Calculated properties

[r2SCAN+U] BaLu2CoO5 (Pnma): field gradient Vzz (Ba) = 10.1 ×10²¹ V/m², field gradient's asymmetry (Ba) = 0.23, quadrupole coupling size (Ba) = 57.8 MHz, highest NQR line (Ba) = 29.1 MHz, field gradient Vzz (Co) = 10.1 ×10²¹ V/m², field gradient's asymmetry (Co) = 0.53
[r2SCAN with HSE06 band edges] Ga₂PSb (I4̄2d), V_Sb, defect formation energy minimized over growth conditions (remark: further charges may be stable): formation energy with Fermi level at valence band top (charge -3) = 5.96 eV